{"formula": "TlInGe2Br8", "sg": "P-1", "xc": "r2SCAN+rVV10", "enthalpy of formation [eV/atom]": -0.73}
{"formula": "Sb4O2S3", "sg": "P-1", "xc": "HSE06", "computed E_gap [eV]": 1.20}
{"formula": "Cs2Ac2ZrSe6", "sg": "C2/m", "case": "Zr vacancy", "xc": "r2SCAN+rVV10 with HSE06 band edges", "remark": "further charges may be stable", "trap level E_t − E_v (+2/0) [eV]": 0.89, "trap depth E_c − E_t (+2/0) [eV]": 1.79, "trap level E_t − E_v (0/−3) [eV]": 1.42, "trap depth E_c − E_t (0/−3) [eV]": 1.26, "trap level E_t − E_v (−3/−4) [eV]": 1.76, "trap depth E_c − E_t (−3/−4) [eV]": 0.92}
{"formula": "PbCd3SeTe3", "sg": "Pmm2", "xc": "r2SCAN+rVV10", "cell volume per atom [Å³ per atom]": 35.7}
{"formula": "BaMnC", "sg": "P4/nmm", "xc": "r2SCAN+rVV10", "400–700 nm absorption cross section per volume of a sphere in water in the small-particle limit [μm²/μm³]": 25, "700–1350 nm absorption cross section per volume of a sphere in water in the small-particle limit [μm²/μm³]": 7.8}
{"formula": "La8PtAg2", "sg": "C2/m", "xc": "r2SCAN", "second-order elastic constant C44 [GPa]": 20.9, "second-order elastic constant C55 [GPa]": 13.4, "second-order elastic constant C66 [GPa]": 16.1, "second-order elastic constant C15 [GPa]": 0.4, "second-order elastic constant C25 [GPa]": 2.3, "second-order elastic constant C35 [GPa]": -6.1}
{"formula": "Ir4Pt2AlCo5", "sg": "I4/mmm", "xc": "PET-OMat-S (machine-learned potential)", "bulk elastic modulus [GPa]": 160}
{"formula": "Bi2GeSe4", "sg": "R-3m", "xc": "r2SCAN+rVV10", "electron density-of-states effective mass [m_0]": 0.24, "conduction-band effective DOS at 300 K [cm^-3]": 2.9e+18, "ΔE to next CB [eV]": 0.67, "hole effective mass [m_0]": 0.32, "m*_DOS,h [m_0]": 0.33, "hole effective density of states (Nv) at 300 K [cm^-3]": 4.8e+18}
{"formula": "C19H12CoN4O4", "sg": "Cc", "xc": "r2SCAN+rVV10", "cell volume per atom [Å³ per atom]": 9.9}
{"formula": "(CH3NH3)2AgRuCl6", "sg": "P-1", "xc": "HSE06", "largest absolute integrated magnetization in any Ru atomic sphere [Bohr magnetons]": 0.76}
{"formula": "CuGa5", "sg": "P21/m", "xc": "r2SCAN", "reflectance at 450 nm [%]": 76, "reflectance at 550 nm [%]": 73, "reflectance at 633 nm [%]": 70, "reflectance at 650 nm [%]": 70}
{"formula": "CsH3PO3F", "sg": "P21/c", "xc": "r2SCAN+rVV10", "b-axis hole effective mass [m_0]": 8.4, "hole effective mass at 10° from the normal to the bc plane [m_0]": 21, "m* of holes at 10° from the c-axis [m_0]": 37}